First-principles data

- Tm2Pd2In in P4/mbm: r²SCAN volume of the conventional unit cell (10 atoms) 209.8 Å³
- BaCuSeF in P4/nmm: LDA volume of the conventional unit cell 151.5 Å³, number of formula units Z 2
- Cu in Fm-3m: PBE volume of the conventional unit cell 47.28 Å³, number of atoms in the cell 4, volume per atom 11.82 Å³
- YScFe4 in F-43m: r²SCAN volume of the conventional unit cell 374.9 Å³, number of formula units Z 4